First-principles data

Calculations on TaWO₇Cl [#2] with r²SCAN+rVV10 yield a ΔE_f of -1.95 eV/atom.